Crystal; Space group; Theory; Result
Sc4S; R-3m; HISS; "conventional cell volume (hexagonal axes) 343.9 Å³; number of formula units Z 3"
FeCo4Pd3; I4/mmm; SOGGA; "volume of the unit cell 194.0 Å³; number of formula units Z 2; volume per atom 12.12 Å³"
TiNbRu2; P4/mmm; DFT (PBEsol); "conventional cell volume 59.30 Å³; number of formula units Z 1"
In6AlP5Sb2; R3m; r2SCAN meta-GGA; unit cell volume (hexagonal axes, 42 atoms) 1153 Å³
Ga2AlAs2Sb; I-4m2; DFT (PBE); "volume of the unit cell 308.2 Å³; number of atoms in the cell 12; volume per atom 25.68 Å³"
Hf3N4H; P4mm; r2SCAN meta-GGA; volume of the conventional unit cell (8 atoms) 88.72 Å³
HfTiZn4Al2; P-6m2; BEEF-vdW; "unit cell volume 133.0 Å³; number of formula units Z 1"
TaVN2; P-6m2; DFT (PBEsol); unit-cell volume (4 atoms) 38.29 Å³
AgHBr; Fmmm; r2SCAN+rVV10; "cell volume V 517.4 Å³; number of formula units Z 8"
CaMgF2I2; R-3m; DFT (PBE); "conventional cell volume (hexagonal axes, Z = 3) 609.3 Å³; volume per atom 33.85 Å³"
CaCdBr4; P2/m; PET-OMat-S+D3(BJ) (machine-learned potential); "unit cell volume 183.1 Å³; number of atoms in the cell 6"
Ag3PS4; Pmn21; r2SCAN meta-GGA; "volume of the conventional unit cell 343.5 Å³; number of formula units Z 2"